First-principles data

* Hf4LaSe8 in R-3m: r²SCAN+rVV10 ρλ along the worst axis 155 ×10⁻¹⁶ Ω m²
* As2EuNi in Cmcm: r2SCAN ρλ along the worst axis 76.1 ×10⁻¹⁶ Ω m²
* AgGa4Ir3Sr2 in P-4m2: r2SCAN ρλ along the worst axis 30.0 ×10⁻¹⁶ Ω m²
* BiCu6S6 in Cm: r2SCAN ρλ along the worst axis 63.9 ×10⁻¹⁶ Ω m²
* Mg2Ni2RuZn5 in P4/mbm: r2SCAN ρλ along the worst axis 30.3 ×10⁻¹⁶ Ω m², current spin polarization 22 %
* Ga4MgPt in Cmcm: r2SCAN ρλ along the worst axis 21.2 ×10⁻¹⁶ Ω m²
* Cu3MoPt12 in P4/mmm: r2SCAN ρλ along the worst axis 19.6 ×10⁻¹⁶ Ω m², current spin polarization 6 %
* GdScGeH in I4/mmm: r2SCAN ρλ along the worst axis 53.5 ×10⁻¹⁶ Ω m²
* CuN2SnTi4 in P-6m2: r2SCAN ρλ along the worst axis 58.5 ×10⁻¹⁶ Ω m²
* LaMgGe in Pnma: r2SCAN ρλ along the worst axis 44.2 ×10⁻¹⁶ Ω m², current spin polarization 17 %
* Y7Ir2S2 in Imm2: r2SCAN ρλ along the worst axis 134 ×10⁻¹⁶ Ω m²
* Al5Ca5Sn in P-6m2: r2SCAN ρλ along the worst axis 37.0 ×10⁻¹⁶ Ω m²
* Ba2Cu3 in R-3m: r2SCAN ρλ along the worst axis 23.5 ×10⁻¹⁶ Ω m²
* AgCu3La3 in C2/m: r2SCAN ρλ along the worst axis 29.9 ×10⁻¹⁶ Ω m²
* As3Fe2Mn3Rh in Amm2: r2SCAN ρλ along the worst axis 29.1 ×10⁻¹⁶ Ω m², current spin polarization 47 %
* CaCuGe3La in Fmmm: r2SCAN ρλ along the worst axis 47.9 ×10⁻¹⁶ Ω m²